Simulation summary

formula; space group; system; method; remark; result
In₂Mg; Immm, #71; -; DFT-r2SCAN; -; "In 5s partial density of states at the Fermi level per eV per In atom 0.12; In 5p partial density of states at the Fermi level per eV per In atom 0.35"
RhY₂Si₂; -; (100) slab, around 13 Å in thickness, indices relative to the ordered structure's axes, outermost Y exchanged for La; DFT-PBEsol; -; calculated electronic band gap 0.00 eV
2H-SnS2; P-3m1; N substituting for S, 1 in 18; rev-vdW-DF2; -; energy of substitution 2.90 eV
Mn2FePt9; P-3m1; -; DFT-r2SCAN; -; enthalpy of formation -0.45 eV per atom
Sn₂FeMnLa; I4̄m2, #119; -; DFT-PBEsol; not the ground state; "mean density of states in a window of roughly ±0.2 eV centred on EF 1.061 states/eV per atom; spin polarisation near the Fermi level -20.15 %; largest local spin magnetic moment μ_spin 3.217 μB"
C₂H₆ClCuSe; P2₁/c, #14; -; r2SCAN+rVV10; -; "one-dimensional rms displacement of Cu atoms at 298 K 0.172 Å; one-dimensional rms displacement of C atoms at 298 K 0.183 Å; one-dimensional rms displacement of H atoms at 298 K 0.261 Å; one-dimensional rms displacement of Se atoms at 298 K 0.146 Å; one-dimensional rms displacement of Cl atoms at 298 K 0.178 Å"
kotulskite (PdTe); P6₃/mmc, #194; -; DFT-r2SCAN; -; maximum phonon energy 22 meV
tetragonal WSrO₄; -; -3% strain applied along the [110] axis; PET-OMat-S (machine-learned potential); -; "strain energy per atom 3.765 meV/atom; uniaxial stress (tension positive) -2.613 GPa"
BiLuSi₂O₇; C2, #5; -; MACE-MPA-0 (machine-learned potential); -; lowest ω_opt(Γ) (< 0 if imaginary) 66.66 1/cm
GaTeS (S content 63.6%); P6₃/mmc, #194; random solid solution; r2SCAN+rVV10; -; "mean nearest-neighbour Ga–Te distance 2.63 Å; mean nearest-neighbour Ga–S distance 2.35 Å"
Zn3GaRhO6; R3m; -; DFT-r2SCAN; -; "ab-plane hole mass 5.2 mₑ; mh* (∥ c) 30 mₑ"
C₁₄H₁₀Br₂N₂; P2₁/c, #14; -; DFT-HSE06; -; calculated electronic band gap 2.95 eV
Li2LaSe2; P-3m1; -; r2SCAN+rVV10; -; volume 22.0 Å³/atom
thoreaulite (Ta₂SnO₆); -; In_Sn, in the growth environment that most promotes this defect; r2SCAN with HSE06 band edges; -; "formation energy in the +1 charge state with the Fermi level at the valence band maximum 0.14 eV; formation energy in the 0 charge state with the Fermi level at the valence band maximum 1.06 eV; formation energy in the -1 charge state with the Fermi level at the valence band maximum 2.46 eV"
NiPS₃; R3̄, #148; -; r2SCAN+rVV10; -; "principal component of the electric field gradient at the nickel site 0.37 ×10²¹ V/m²; asymmetry parameter of the electric field gradient at Ni 0.51; magnitude of e²qQ/h at the Ni site 1.44 MHz; frequency of the uppermost Ni NQR line 0.751 MHz; principal component of the electric field gradient at the phosphorus site -1.38 ×10²¹ V/m²; asymmetry parameter of the electric field gradient at P 0.01"
orthoenstatite-type MgGeO₃; -; Mgᵢ, in the growth environment that most promotes this defect; r2SCAN with HSE06 band edges; -; "formation energy in the +2 charge state with the Fermi level at the valence band maximum -3.78 eV; formation energy in the 0 charge state with the Fermi level at the valence band maximum 4.24 eV"
Ag₂SrP₄; I4/mmm, #139; at the lattice parameters of SrPd₂P₄; DFT-r2SCAN; -; mean density of states in a window of roughly ±0.2 eV centred on EF 0.349 states/eV per atom
Ag₆SiO₈Se; I4₁/amd, #141; holes; r2SCAN + SOC; The undoped crystal's own electrons and holes change the coefficient by 10 μV/K or more up to 10²⁰ per cm³ at 300 K, up to 10²⁰ at 600 K and up to 10²¹ at 900 K, and the second set's often at heavier doping and lower temperature too. Those values, of which some even have their sign reversed, hang on the gap, and on giving electrons and holes the same relaxation time. r2SCAN can close a real gap. HSE06 gives these bands a gap of 0.81 eV; "peak thermoelectric power factor per relaxation time at 300 K 4.1 ×10¹⁰ W/(m K² s); peak thermoelectric power factor per relaxation time at 600 K 6.4 ×10¹⁰ W/(m K² s); peak thermoelectric power factor per relaxation time at 900 K 4.7 ×10¹⁰ W/(m K² s)"
CoCuCl₃; C2/m, #12; -; r2SCAN+U+rVV10; -; "principal component of the electric field gradient at the copper site 4.45 ×10²¹ V/m²; asymmetry parameter of the electric field gradient at Cu 0.76; magnitude of e²qQ/h at the Cu site 23.6 MHz; frequency of the uppermost Cu NQR line 12.9 MHz; principal component of the electric field gradient at the cobalt site 0.42 ×10²¹ V/m²; asymmetry parameter of the electric field gradient at Co 0.10"
delafossite CuYO₂; R3̄m, #166; Hᵢ; r2SCAN with HSE06 band edges; -; "(0/+) level relative to the valence band maximum 1.38 eV; (0/+) level's depth below the conduction band minimum 2.53 eV; (-/0) level relative to the valence band maximum 2.29 eV; (-/0) level's depth below the conduction band minimum 1.63 eV"
MoHf₂O₆; P1̄, #2; -; r2SCAN+U; -; "me* at 39° from c 1.6 mₑ; effective electron mass at 45° to the a* axis 2.4 mₑ; electron effective mass m* along a direction tilted 21° from the reciprocal axis b* 7.9 mₑ"
Nb4Sn2CN; P-3m1; -; DFT-r2SCAN; -; "mean atoms-in-molecules (AIM) charge on Nb 1.25 e; mean atoms-in-molecules (AIM) charge on Sn -0.67 e; mean atoms-in-molecules (AIM) charge on C -1.89 e; mean atoms-in-molecules (AIM) charge on N -1.76 e"
BaBiSe2F; P4/nmm; -; r2SCAN+rVV10 shifted to the HSE06 gap; -; "static refractive index n(0) 3.59; clamped-ion dielectric permittivity ε(∞) 12.9; optical constant n at 589 nm 4.79; Δn (long-wavelength limit) 1.164; birefringence at 589 nm 2.396; lowest photon energy with direct absorption coefficient α_dir ≥ 1 μm⁻¹ 1.05 eV"
Sn₂V₃Ta₃; R32, #155; -; DFT-r2SCAN; -; maximum spin moment within an atomic sphere 0.86 μB
Pt₄Ca₂LiGe₃; P4̄m2, #115; -; DFT-r2SCAN; -; "minimum platinum–germanium bond distance d_min 2.43 Å; minimum lithium–platinum bond distance d_min 2.53 Å; minimum calcium–platinum bond distance d_min 3.16 Å"
CoBiO₃; Pnma, #62; -; r2SCAN+U; -; bulk elastic modulus 164 GPa
HgLa₅Te₄; I4/m, #87; -; r2SCAN+rVV10; -; "ε1 at 633 nm -1.2; dielectric loss factor ε″ at 633 nm wavelength 5.8"
WSCl₄; P1̄, #2; under 0.5 GPa; r2SCAN+D3(BJ); without LO-TO splitting; highest-frequency Γ mode without LO–TO splitting 573 1/cm
BiInTl; P6̄m2, #187; -; r2SCAN+rVV10; -; "principal component of the electric field gradient at the bismuth site 16.3 ×10²¹ V/m²; asymmetry parameter of the electric field gradient at Bi 0.00; magnitude of e²qQ/h at the Bi site 166 MHz; frequency of the uppermost Bi NQR line 27.7 MHz"
VLiMgO₄; Cmcm, #63; under 5 GPa; HSE06+BSE; -; "binding energy of the lowest zero-momentum exciton 1.893 eV; energy of the first bright exciton 3.469 eV; real part of the complex refractive index at 589 nm with excitonic effects 2.034"
Nb₂TaSb₃; Imm2, #44; -; DFT-r2SCAN; -; lowest ω_opt(Γ) (< 0 if imaginary) 42.28 1/cm
YGe₂N₃; P6₃22, #182; -; DFT-r2SCAN; -; volume 14.1 Å³/atom